First-principles data

compound  theory  cell volume [Å³]  number of formula units Z
B1 tantalum carbide  BLYP  92.56  4